First-principles data

compound & space group & case & method & result \\
\hline
tetragonal ordered Mg₀.₅Zn₀.₅S & No. 141 & - & DFT-LDA & volume 16.4 A^3/atom \\
monoclinic barium dicarbide & No. 15 & at the lattice parameters of SrC₂ & HSE06 hybrid DFT & calculated lowest direct bandgap 2.519 eV \\
Zr2BiAs & R3m & - & r2SCAN meta-GGA & average Bader charge of Zr 1.50 e; average Bader charge of Bi -1.18 e; average Bader charge of As -1.81 e \\
tetragonal ScZr₂TiBi₂ & No. 107 & - & r2SCAN + SOC & orbital moment of Sc for c-axis magnetisation -0.001 Bohr magnetons \\
Hg3ZnSe2Te2 & R3m & - & HSE06 hybrid DFT & calculated occupied-unoccupied gap 0.000 eV \\
rhombohedral La₇TeI₁₂ & No. 148 & - & r2SCAN+rVV10 & G 12 GPa; elastic modulus 30 GPa \\
tetragonal TaIr₃Al₂ & No. 123 & V(Ir)[0] defect (13-fold site), 24-atom simulation cell & optB86b-vdW & density of states within about 0.4 eV of the Fermi energy 0.350 states/eV per atom \\
orthorhombic Sr₅YZn₆ & No. 65 & - & r2SCAN meta-GGA & imaginary part of the interband dielectric function at 0.5 eV 87; imaginary part of the interband dielectric function at 0.75 eV 47; imaginary part of the interband dielectric function at 1 eV 24; imaginary part of the interband dielectric function at 1.25 eV 15; imaginary part of the interband dielectric function at 1.5 eV 10; imaginary part of the interband dielectric function at 2 eV 12 \\